Computed values

r2SCAN+rVV10 gives TlIn2Sn2Cl7 (C2/m) an IE (monolayer) of 5.94 eV, a single-layer electron affinity of 2.91 eV, a monolayer thickness between outermost atomic centers of 3.45 angstrom, a bulk layer spacing d of 4.40 angstrom and a minimum interlayer atom–atom distance of 3.08 angstrom.